ZnSnSbP (Cc) by r2SCAN → bandgap temperature coefficient dE_g/dT at 300 K -0.29 meV/K, zero-point renormalization of the band gap -48 meV, band gap renormalization at 300 K -106 meV, Eg(300 K) − Eg(0 K) -58 meV, ⟨ε∞⟩ 14.00
YAl3N4 (Cm) by r2SCAN → fixed-lattice el-ph contribution to dE_g/dT at 300 K -0.70 meV/K, zero-point vibrational correction to the bandgap without lattice expansion -355 meV, phonon-induced band gap shift at 300 K (fixed lattice, including zero-point motion) -493 meV